Calculated properties

compound & space group & functional & result \\
\hline
AlMnRu$_{2}$ & P4/mmm, no. 123 & r²SCAN & minimum ruthenium–manganese bond distance d$_{min}$ 2.57 Å; minimum ruthenium–aluminum bond distance d$_{min}$ 2.59 Å \\
TaNb3Se2 & C2/m & r²SCAN & minimum niobium–selenium bond distance d$_{min}$ 2.62 Å; minimum tantalum–selenium bond distance d$_{min}$ 2.81 Å \\